Computed values

Within r2SCAN+U, Cs3NiO4 (Pnma) is found to have a magnetic moment of 0.00 μB per formula unit. Within r2SCAN+rVV10, CsHf2TiTe2 (P4/mmm) is found to have a total spin moment per formula unit of 0.00 μB. Within r²SCAN, Gd2Ta3CN4 (P63/mmc) is found to have a net moment of 0.00 μB/formula unit. K2Np3TiO12 (R-3m) was studied in r²SCAN, where its magnetic moment equals 0.00 μB per formula unit. Within optB86b-vdW, Sr4Sb4I3 (I4/mmm) is found to have a magnetic moment per formula unit of 0.00 μB. In8Te12S3 (C2/c) was studied in r2SCAN+rVV10, where its magnetic moment per formula unit equals 0.00 μB. Within r2SCAN+rVV10, HgGa2Si6S2 (P-3m1) is found to have a net magnetic moment of 0.00 μB/formula unit. Within r²SCAN, MgGa2GeN4 (Pmn21) is found to have a total spin moment of 0.00 μB per formula unit. Within GGA-PBEsol, Co2RhAl (Immm) (remark: another spin order may be lower) is found to have a magnetic moment per formula unit of 3.47 μB. Ti2TaNbO8 (Immm) was studied in HSE (remark: another spin order may be lower), where its total spin moment equals 2.00 μB/formula unit. PdNi (Pm-3m) was studied in GGA-PBEsol (remark: doubtful; another spin order may be lower), where its net magnetic moment equals 1.04 μB per formula unit. Ag6NiGe2O6 (P-31m) was studied in r²SCAN (remark: the magnetic order is undecided), where its net magnetic moment equals 2.00 μB per formula unit.